1. RbPrNb2O7 (Imma): r2SCAN D_calc 5.22 g/cm^3
2. Y2Ir5ZnB2 (P4/mbm): r2SCAN compression modulus 209 GPa
3. ordered Ba₀.₂Ca₀.₈Se (R-3m, #166), temperature: 300, bands: hse06, carriers: holes, doping: 19: AMSET (r2SCAN's bands fitted to HSE06's, with spin-orbit coupling) hole mobility at 300 K (AMSET) 20 cm2/V·s, AMSET hole mobility along the second-best axis at 300 K 17 cm2/V·s, ratio of POP to total scattering rate for holes in the pristine crystal at T = 300 K 99 %, intrinsic hole–polar-phonon scattering rate at 300 K 128.1 per ps, AMSET carrier mobility at a p-type doping level of 10¹⁹ cm⁻³ and T = 300 K 37 cm2/V·s, AMSET electrical conductivity at 300 K for a hole concentration of 10¹⁹ cm⁻³ 60 S/cm
4. Sr₂H₃Cl (P-3m1, #164): r2SCAN n(H 1s) per atom summed over filled states 1.7, occupied H 1s band center relative to the valence band maximum -2.82 eV, n(Cl 3p) per atom summed over filled states 5.8, occupied Cl 3p band center relative to the valence band maximum -5.19 eV
5. Zn₂P₂Se₆ (C2/m, #12): r2SCAN+rVV10 CB effective mass mn* within the layers 0.16 mₑ, n-type DOS effective mass 0.24 mₑ, effective DOS Nc (T = 300 K) 2.9e+18 cm^-3, CB1–CB2 separation 0.86 eV, hole effective mass 0.61 mₑ, mh* (∥ layers) 0.43 mₑ
6. glassy Zr₁₆.₆₇Si₁₆.₆₇O₆₆.₆₇, Ag in an interstitial position, mean over sites: r2SCAN (remark: the same calculation in HSE06 failed its lab check; a learned potential made the glass) transition level ε(2+/+) measured from the VBM 0.05 eV, transition level ε(+/0) measured from the VBM 3.78 eV, transition level ε(0/-) measured from the VBM 3.70 eV, transition level ε(+/-) measured from the VBM 3.74 eV
7. C₁₀H₁₀N₂O₃ (P2₁, #4): r2SCAN+rVV10 mean atomic volume 9.2 Å³/atom
8. ScNi6Sn6 (P6/mmm): r2SCAN maximum ρλ over the transport axes 24.0 ×10⁻¹⁶ Ω m²
9. Nb₃V₃Sb₂ (Pmm2, #25): r2SCAN n(Nb 4d) per atom summed over filled states 4.5, DOS-weighted average of E − EF over occupied Nb 4d states -2.10 eV, n(V 3d) per atom summed over filled states 4.0, DOS-weighted average of E − EF over occupied V 3d states -1.28 eV, n(Sb 5s) per atom summed over filled states 1.4, DOS-weighted average of E − EF over occupied Sb 5s states -10.73 eV
10. Ca8MgGa2 (Immm): r2SCAN average QTAIM charge of Ca 1.09 e, average QTAIM charge of Mg -2.65 e, average QTAIM charge of Ga -3.05 e
11. amorphous Zn65Ga35 oxide: r2SCAN+rVV10 (remark: a learned potential made the glass) material density 5.35 g/cm^3
12. α-Fe2O3 (R-3c), (01-12) surface: r2SCAN+U adsorption energy E_ads of NH₃ on a surface metal or metalloid cation -1.22 eV